## glassy HfO (atomic ratio Hf:O = 33.3:66.7), hafnium-site silicon (Si_Hf)
HSE06 results
remark: this method failed its lab check; a learned potential made the glass; the carrier often lies away from the defect
standard deviation of the (0/-1) charge transition level above the VBM across sites: 0.29 eV
standard deviation of the (-1/-2) charge transition level above the VBM across sites: 0.48 eV